When tetragonal ZnHgTe$_2$ (P$\bar{4}$m2) is calculated with Stillinger-Weber (force field), the unit-cell volume is 123.7 Å³ and the number of formula units Z is 1. We ran PET-OMat-S+D3(BJ) (machine-learned potential) on monoclinic ScSb$_3$Se$_4$Te$_2$ (Cm) and found that its unit cell volume (Z = 2) is 544.0 Å³. When tetragonal Y$_2$BaO$_2$ (I4/mmm) is calculated with DFT (r2SCAN), the unit cell volume is 291.6 Å³ and the number of formula units Z is 2. We ran DFT-PBE on trigonal Al$_3$GaIn$_2$N$_6$ (P31m) and found that its cell volume V is 150.3 Å³, its number of formula units Z is 1 and its volume per atom is 12.52 Å³. When cubic Co$_2$AgO$_4$ (Fd$\bar{3}$m) is calculated with DFT (r2SCAN), the unit-cell volume is 574.6 Å³ and the number of atoms in the cell is 56. We ran DFT-PBEsol on tetragonal Pb$_4$Sb$_2$S (I4/mmm) and found that its unit cell volume (14 atoms) is 454.7 Å³. We ran MACE-MPA-0 (machine-learned potential) on MoCoNi3 (Cm) and found that its cell volume (Z = 2) is 116.8 Å³. We ran r2SCAN+rVV10 on Sn2SbSe3 (Immm) and found that its cell volume is 318.8 Å³, its number of atoms in the cell is 12 and its volume per atom is 26.57 Å³. We ran DFT (r2SCAN) on orthorhombic ordered Hf$_{0.75}$Ti$_{0.25}$C (Cmmm) and found that its volume of the conventional unit cell is 191.0 Å³ and its number of atoms in the cell is 16. When CoCu (P4/mmm) is calculated with PET-OMat-S (machine-learned potential), the unit cell volume (Z = 1) is 22.81 Å³. When tetragonal cerium dicarbide (I4/mmm) is calculated with r2SCAN0, the volume of the unit cell (6 atoms) is 97.92 Å³. When tetragonal Zn$_2$MgS$_2$Se (I$\bar{4}$m2) is calculated with DFT-PBE, the unit cell volume is 266.7 Å³ and the number of formula units Z is 2.